{"compound": "tetragonal ordered Hf₀.₈Zr₀.₂N", "space_group": "I4/m", "method": "r2SCAN meta-GGA", "energy above the ground-state hull [meV per atom]": 43, "E_coh [eV atom⁻¹]": 7.40, "D(E_F) [per eV per atom]": 0.30, "γ_band [mJ/(mol K²)]": 1.42, "ρ [g/cm3]": 12.44, "ΔE_f with SOC [eV atom⁻¹]": -1.890}
{"compound": "orthorhombic Sn₃AuBa₂", "space_group": "Fmmm", "method": "r2SCAN meta-GGA", "energy above the ground-state hull [meV per atom]": 0.0, "E_coh [eV atom⁻¹]": 3.64, "D(E_F) [per eV per atom]": 0.22, "γ_band [mJ/(mol K²)]": 3.06, "ρ [g/cm3]": 6.77, "ΔE_f with SOC [eV atom⁻¹]": -0.768}
{"compound": "tetragonal CuScLa₂", "space_group": "P4mm", "method": "r2SCAN meta-GGA", "energy above the ground-state hull [meV per atom]": 94, "E_coh [eV atom⁻¹]": 3.99, "D(E_F) [per eV per atom]": 1.10, "γ_band [mJ/(mol K²)]": 10.36, "ρ [g/cm3]": 5.95}
{"compound": "Fe2Zn11", "space_group": "I-43m", "method": "r2SCAN meta-GGA", "energy above the ground-state hull [meV per atom]": 13, "E_coh [eV atom⁻¹]": 1.97, "D(E_F) [per eV per atom]": 0.33, "γ_band [mJ/(mol K²)]": 10.1, "ρ [g/cm3]": 7.80}